We ran r2SCAN+rVV10 on InAuI4 in I-4 and found that its electron mass (in the ab plane) is 0.35 m_e and its electron mass (along c) is 0.52 m_e.

We ran r2SCAN+U on NbMnBiO5 in P-1 and found that its electron mass (along [11−1]) is 1.7 m_e, its electron mass (at 15° from [111]) is 2.2 m_e and its electron mass (at 12° from [1−10]) is 6.0 m_e.

We ran r2SCAN+rVV10 on Ba2(CN2)ICl in Cm and found that its electron mass (along b) is 0.42 m_e, its electron mass (at 5° from the normal to the ab plane) is 0.45 m_e and its electron mass (at 5° from a) is 0.81 m_e.

We ran r2SCAN on Li5CuP2O8 in Pm and found that its electron mass (along b) is 0.48 m_e, its electron mass (at 5° from [101]) is 0.62 m_e and its electron mass (at 2° from [10−1]) is 0.68 m_e.

We ran r2SCAN on RhHgF6 in R-3 and found that its electron mass (in the ab plane) is 27 m_e and its electron mass (along c) is 9.1 m_e.

We ran r2SCAN on CrAlMgS4 in Imma and found that its electron mass (along b) is 0.62 m_e, its electron mass (along a) is 0.81 m_e and its electron mass (along c) is 1.9 m_e.

We ran r2SCAN on Sr2Ga2F10·H2O in Cmce and found that its electron mass (along a) is 0.53 m_e, its electron mass (along c) is 0.62 m_e and its electron mass (along b) is 0.66 m_e.

When AcKSiS4 in P2_1/m is calculated with r2SCAN+rVV10, the electron mass (along b) is 0.74 m_e, the electron mass (at 9° from [10−1]) is 1.2 m_e and the electron mass (at 7° from [101]) is 2.7 m_e.

We ran r2SCAN on PaO2HSe in P2_1/m and found that its electron mass (along b) is 5.0 m_e, its electron mass (at 2° from c) is 8.5 m_e and its electron mass (at 2° from the normal to the bc plane) is 31 m_e.

When SbP4O12 in P2_1 is calculated with r2SCAN, the electron mass (along b) is 2.9 m_e, the electron mass (at 19° from the normal to the bc plane) is 4.9 m_e and the electron mass (at 19° from c) is 18 m_e.

When ZrTl2S3 in P2_1/m is calculated with r2SCAN+rVV10, the electron mass (along b) is 0.48 m_e, the electron mass (at 10° from [10−1]) is 2.5 m_e and the electron mass (at 25° from [101]) is 29 m_e.

We ran r2SCAN+rVV10 on ErPrCs2Se4 in P2/m and found that its electron mass (along b) is 0.40 m_e, its electron mass (at 6° from the normal to the bc plane) is 0.50 m_e and its electron mass (at 6° from c) is 0.63 m_e.

We ran r2SCAN on LaCa3P2N in Immm and found that its electron mass (along a) is 0.19 m_e, its electron mass (along b) is 0.73 m_e and its electron mass (along c) is 0.79 m_e.

When Ba2CoSi2O7 in C2/c is calculated with r2SCAN+U, the electron mass (at 8° from c) is 11 m_e, the electron mass (at 8° from the normal to the bc plane) is 22 m_e and the electron mass (along b) is 38 m_e.

We ran r2SCAN on Pu2PaBa3O9 in C2/m and found that its electron mass (at 20° from [101]) is 13 m_e and its electron mass (along b) is 47 m_e.

We ran r2SCAN on IrRb3F6 in C2/m and found that its electron mass (at 21° from the normal to the ab plane) is 3.9 m_e, its electron mass (along b) is 4.6 m_e and its electron mass (along [10−1]) is 5.0 m_e.

When In5CsBr6 in C2/m is calculated with r2SCAN+rVV10, the electron mass (at 11° from [10−1]) is 0.28 m_e, the electron mass (at 10° from [101]) is 0.49 m_e and the electron mass (along b) is 0.70 m_e.

We ran r2SCAN+rVV10 on InSbBr6 in C2 and found that its electron mass (normal to the bc plane) is 0.97 m_e, its electron mass (along b) is 1.1 m_e and its electron mass (along c) is 1.8 m_e.

When bismuth chromite in R-3c is calculated with r2SCAN+U, the electron mass (in the ab plane) is 0.70 m_e and the electron mass (along c) is 0.26 m_e.

When C15H30O4 in P1 is calculated with r2SCAN+rVV10, the electron mass (at 9° from [101]) is 1.1 m_e, the electron mass (at 10° from the normal to the ac plane) is 1.4 m_e and the electron mass (at 8° from [10−1]) is 1.6 m_e.

When Lu4N2S3 in C2/m is calculated with r2SCAN, the electron mass (along b) is 0.40 m_e, the electron mass (at 4° from a) is 2.2 m_e and the electron mass (at 4° from the normal to the ab plane) is 7.6 m_e.

When C6H16N2O6 in P2_1 is calculated with r2SCAN+rVV10, the electron mass (along [10−1]) is 4.7 m_e and the electron mass (at 12° from [101]) is 20 m_e.

When VZrO2Cl2 in Pmm2 is calculated with r2SCAN+U+rVV10, the electron mass (along b) is 3.1 m_e and the electron mass (along a) is 4.3 m_e.

We ran r2SCAN+rVV10 on C24H26Cl2N4O12 in P2/c and found that its electron mass (at 6° from [10−1]) is 3.3 m_e, its electron mass (at 11° from [101]) is 12 m_e and its electron mass (along b) is 42 m_e.